Calculated properties

| Crystal | Method | Remark | Schottky barrier to the conduction band [eV] | Schottky barrier to the valence band [eV] |
|---|---|---|---|---|
| HfSiS/single-layer WS2 junction | r²SCAN+rVV10 with HSE06 band edges | this method failed a lab check: a barrier's change between two contacts, against spectra | 1.01 | 1.05 |
| P42/mnm CrO2(110) on P42/mnm TiO2(110), fit 2 | r²SCAN+rVV10 with HSE06 band edges | this method failed a lab check: a barrier's change between two metals on one substrate | 2.23 | 1.14 |
| TaRh3 contact to GaN (10-10) | r²SCAN with HSE06 band edges | this method failed its lab check | 0.93 | 2.23 |
| PdGe (111) (Pnma)/ThO2 (111) (Fm-3m) interface | r²SCAN+rVV10 with HSE06 band edges | this method failed a lab check: a barrier's change between two metals on one substrate | 2.80 | 3.23 |
| P63/mmc V2GaC(0001) on I41/amd YPO4(110) | r²SCAN+rVV10 with HSE06 band edges | this method failed a lab check: a barrier's change between two metals on one substrate | 2.46 | 5.41 |
| HfNi2Si2 contact to diamond (001) | r²SCAN with HSE06 band edges | this method failed its lab check | 4.33 | 0.97 |
| PdAs2 contact to ZnO (0001) | r²SCAN with HSE06 band edges | this method failed its lab check | -0.66 | 3.16 |
| CuAl contact to InP (110) | r²SCAN with HSE06 band edges | this method failed its lab check | 0.24 | 1.10 |
| Gd2BiO2 (001) (I4/mmm)/CuGaO2 (01-12) (R-3m) interface | r²SCAN+rVV10 with HSE06 band edges | this method failed a lab check: a barrier's change between two metals on one substrate; 4f levels left out | 0.01 | 2.43 |
| ScPt on ZnSe(110) | r²SCAN with HSE06 band edges | this method failed its lab check | 0.95 | 1.34 |
| Pm-3m BaMoO3(100) on C2/m Sc2Si2O7(110) | r²SCAN+rVV10 with HSE06 band edges | this method failed a lab check: a barrier's change between two metals on one substrate | 1.66 | 4.72 |
| Ca5Si3 on Si(001), with segregated Se | r²SCAN with HSE06 band edges | this method failed its lab check | 0.56 | 0.56 |
| Pmmn Cu3Sn(100) on R-3c Fe2O3(01-12) | r²SCAN+rVV10 with HSE06 band edges | this method failed a lab check: a barrier's change between two metals on one substrate | 1.26 | 2.18 |
| Mo2N (001) (I41/amd)/GeO2 (110) (P42/mnm) interface, lattice match 2 | r²SCAN+rVV10 with HSE06 band edges | this method failed a lab check: a barrier's change between two metals on one substrate | 1.24 | 2.51 |
| Sb2Te (0001) (P-3m1)/Ga2AsP (100) (P-4m2) [zincblende (110)] interface | r²SCAN+rVV10 with HSE06 band edges | this method failed a lab check: a barrier's change between two metals on one substrate | 1.31 | 0.445 |
| Mo (111) (Im-3m)/Sr3As4 (010) (Fdd2) interface | r²SCAN+rVV10 with HSE06 band edges | this method failed a lab check: a barrier's change between two metals on one substrate | 0.60 | 0.53 |